- Mg4Pd3Cd [R-3m]: optB88-vdW unit-cell volume (hexagonal axes, Z = 3) 412.3 Å³
- BaTiAs₂ [#63]: MACE-MPA-0+D3(BJ) (machine-learned potential) unit-cell volume 402.8 Å³, number of formula units Z 4
- BaSrAu₄Sn₄ [#99]: r²SCAN unit-cell volume 257.6 Å³, number of formula units Z 1, volume per atom 25.76 Å³
- ZrMo4Se10 [P-3m1]: r2SCAN+rVV10 unit-cell volume 318.9 Å³, number of atoms in the cell 15
- Y2SSe2 [R3m]: r2SCAN+rVV10 unit-cell volume (hexagonal axes, Z = 3) 411.1 Å³
- CaRuH₃ [#221]: r²SCAN unit-cell volume (Z = 1) 47.35 Å³
- Tl(NO3)3·3H2O [R-3]: r2SCAN+rVV10 unit-cell volume (hexagonal axes) 1257 Å³, number of formula units Z 6
- CrB-type HfAl [#63]: r2SCAN+rVV10 unit-cell volume 149.1 Å³, number of atoms in the cell 8, volume per atom 18.64 Å³
- Pd4Pt3 [Imm2]: GGA-PBEsol unit-cell volume 205.9 Å³, number of formula units Z 2, volume per atom 14.71 Å³
- InAlAsSb [#6]: PBE+D3 unit-cell volume (8 atoms) 234.3 Å³, volume per atom 29.28 Å³
- Sr₄LiHgPd₈Sb₆ [#121]: GGA-PBEsol unit-cell volume (40 atoms) 886.9 Å³
- Li2ZnGeC6 [P-6m2]: r²SCAN unit-cell volume (Z = 1) 131.8 Å³
- B₃AlP₂Sb₂ [#38]: GGA-PBEsol unit-cell volume (16 atoms) 270.7 Å³
- SnGeCS [#160]: PET-OMAD-S (machine-learned potential) unit-cell volume (hexagonal axes, Z = 3) 226.9 Å³
- Ga₂AlSbAs₂ [#156]: PET-OMat-S (machine-learned potential) unit-cell volume (Z = 1) 154.5 Å³
- MgZr₂Ge [#123]: HSE unit-cell volume (4 atoms) 78.60 Å³, volume per atom 19.65 Å³
- damiaoite (PtIn₂): r²SCAN unit-cell volume 263.5 Å³, number of formula units Z 4
- Cs₃K₃Br₂ClI₃ [#8]: PET-OMAD-S (machine-learned potential) unit-cell volume 1044 Å³, number of formula units Z 2
- HfOBr₂ [#71]: vdW-DF-cx unit-cell volume 197.3 Å³, number of atoms in the cell 8
- HfGe₃S₂Se₆ [#6]: HSE06+D3(BJ) unit-cell volume (12 atoms) 260.7 Å³
- GaCrMoTe₄ [#2]: r2SCAN+rVV10 unit-cell volume (56 atoms) 1569 Å³, volume per atom 28.01 Å³
- SbPSe3 [P3]: r²SCAN unit-cell volume (20 atoms) 564.0 Å³
- SnSi₂Ge₃ [#44]: GGA-PBEsol unit-cell volume 282.0 Å³, number of formula units Z 2, volume per atom 23.50 Å³
- Pb₇Se₆Te [#12]: GGA-PBEsol unit-cell volume (Z = 2) 814.4 Å³